First-principles data

At the r2SCAN level, Ti2Cr3Si (R-3m) shows an Im ε_inter at ħω = 0.5 eV of 60, an Im ε_inter at ħω = 0.75 eV of 49, an Im ε_inter at ħω = 1 eV of 38, an Im ε_inter at ħω = 1.25 eV of 37, an Im ε_inter at ħω = 1.5 eV of 38 and an Im ε_inter at ħω = 2 eV of 28. At the r2SCAN level, AgPtAuO4 (Imma) shows an Im ε_inter at ħω = 3 eV of 8.1 and an Im ε_inter at ħω = 5 eV of 4.8. According to r2SCAN, GdSnGe (Cmcm) has an Im ε_inter at ħω = 3 eV of 15 and an Im ε_inter at ħω = 5 eV of 9.9. At the r2SCAN level, Ba4HfNb9O18 (P4/mmm) shows an Im ε_inter at ħω = 3 eV of 8.2 and an Im ε_inter at ħω = 5 eV of 5.5. At the r2SCAN level, La8RhIr3Au4 (R-3m) shows an Im ε_inter at ħω = 3 eV of 13 and an Im ε_inter at ħω = 5 eV of 7.0. At the r2SCAN level, Au5InSb (P4/mmm) shows an Im ε_inter at ħω = 3 eV of 6.6 and an Im ε_inter at ħω = 5 eV of 4.9. According to r2SCAN, MgAg4Sn (Cmmm) has an Im ε_inter at ħω = 0.5 eV of 42, an Im ε_inter at ħω = 0.75 eV of 28, an Im ε_inter at ħω = 1 eV of 21, an Im ε_inter at ħω = 1.25 eV of 19, an Im ε_inter at ħω = 1.5 eV of 20 and an Im ε_inter at ħω = 2 eV of 18. According to r2SCAN, Fe2Co3 (R-3m) has an Im ε_inter at ħω = 3 eV of 20 and an Im ε_inter at ħω = 5 eV of 5.1. At the r2SCAN level, CaNi2GeAs (I4mm) shows an Im ε_inter at ħω = 3 eV of 11 and an Im ε_inter at ħω = 5 eV of 7.2. According to r2SCAN, DyCd2 (P6/mmm) has an Im ε_inter at ħω = 3 eV of 12 and an Im ε_inter at ħω = 5 eV of 7.2. At the r²SCAN+rVV10 level, YScBiTe (R3m) shows an Im ε_inter at ħω = 0.5 eV of 4.6, an Im ε_inter at ħω = 0.75 eV of 19, an Im ε_inter at ħω = 1 eV of 17, an Im ε_inter at ħω = 1.25 eV of 11, an Im ε_inter at ħω = 1.5 eV of 8.2 and an Im ε_inter at ħω = 2 eV of 12. According to r2SCAN, Ti2Au2In (P4/mbm) has an Im ε_inter at ħω = 3 eV of 13 and an Im ε_inter at ħω = 5 eV of 8.5. According to r2SCAN, NbW4Mo5 (P4/mmm) has an Im ε_inter at ħω = 0.5 eV of 43, an Im ε_inter at ħω = 0.75 eV of 34, an Im ε_inter at ħω = 1 eV of 35, an Im ε_inter at ħω = 1.25 eV of 34, an Im ε_inter at ħω = 1.5 eV of 32 and an Im ε_inter at ħω = 2 eV of 24. According to r²SCAN+rVV10, TiTe2 (P63mc) has an Im ε_inter at ħω = 0.5 eV of 10, an Im ε_inter at ħω = 0.75 eV of 24, an Im ε_inter at ħω = 1 eV of 29, an Im ε_inter at ħω = 1.25 eV of 18, an Im ε_inter at ħω = 1.5 eV of 8.9 and an Im ε_inter at ħω = 2 eV of 6.4. At the r2SCAN level, ThPSe (P4/nmm) shows an Im ε_inter at ħω = 0.5 eV of 9.6, an Im ε_inter at ħω = 0.75 eV of 2.4, an Im ε_inter at ħω = 1 eV of 1.4, an Im ε_inter at ħω = 1.25 eV of 1.3, an Im ε_inter at ħω = 1.5 eV of 1.9 and an Im ε_inter at ħω = 2 eV of 3.0. According to r2SCAN, Mg2IrGe2 (P4/mbm) has an Im ε_inter at ħω = 3 eV of 11 and an Im ε_inter at ħω = 5 eV of 12. At the r2SCAN level, ScZr3Ir4 (Pmmm) shows an Im ε_inter at ħω = 3 eV of 15 and an Im ε_inter at ħω = 5 eV of 14. At the r2SCAN level, Ca3Rh2Si4 (C2/m) shows an Im ε_inter at ħω = 3 eV of 11 and an Im ε_inter at ħω = 5 eV of 6.6. According to r2SCAN, Hf4Pd15Al (P4/mmm) has an Im ε_inter at ħω = 0.5 eV of 23, an Im ε_inter at ħω = 0.75 eV of 12, an Im ε_inter at ħω = 1 eV of 11, an Im ε_inter at ħω = 1.25 eV of 13, an Im ε_inter at ħω = 1.5 eV of 20 and an Im ε_inter at ħω = 2 eV of 34. At the r2SCAN level, Ti6Ir5Cu (Immm) shows an Im ε_inter at ħω = 0.5 eV of 44, an Im ε_inter at ħω = 0.75 eV of 31, an Im ε_inter at ħω = 1 eV of 29, an Im ε_inter at ħω = 1.25 eV of 30, an Im ε_inter at ħω = 1.5 eV of 28 and an Im ε_inter at ħω = 2 eV of 20. According to r²SCAN+rVV10, BaRhSb (P21/c) has an Im ε_inter at ħω = 3 eV of 9.3 and an Im ε_inter at ħω = 5 eV of 5.8. At the r2SCAN level, Mg5Ag4Zn2 (P-1) shows an Im ε_inter at ħω = 0.5 eV of 58, an Im ε_inter at ħω = 0.75 eV of 22, an Im ε_inter at ħω = 1 eV of 20, an Im ε_inter at ħω = 1.25 eV of 18, an Im ε_inter at ħω = 1.5 eV of 20 and an Im ε_inter at ħω = 2 eV of 27. At the r2SCAN level, Ag6RhF8 (R-3m) shows an Im ε_inter at ħω = 3 eV of 1.9 and an Im ε_inter at ħω = 5 eV of 2.6. At the r2SCAN level, PrNi2Si2 (I4/mmm) shows an Im ε_inter at ħω = 3 eV of 10 and an Im ε_inter at ħω = 5 eV of 9.3.